{"formula": "ilmenite-type MgMnO3", "case": "ion: O, by: vacancy, directions: 1", "xc": "a learned potential (on structures that it relaxed and DFT didn't)", "O vacancy migration barrier along the lowest-energy path (machine-learning potential) [eV]": 1.33}